Experiment gives PbF2 (Fm-3m) a bulk modulus of 61 GPa (fluorite, mean cation polyhedral modulus, equals crystal's by symmetry). We ran r2SCAN+rVV10 on lead fluoride (Fm-3m) and found that its bulk modulus K is 81 GPa. When InRhRuSc (Pmmm) is calculated with r²SCAN, the unscreened plasma frequency is 4.63 eV, the √⟨v_F²⟩ is 5.43 ×10⁵ m/s, the bulk resistivity × electron mean free path is 13.1 ×10⁻¹⁶ Ω m², the ħω_p,min is 4.51 eV, the Drude plasma energy (maximum over directions) is 4.83 eV and the best-axis ρλ is 12.6 ×10⁻¹⁶ Ω m².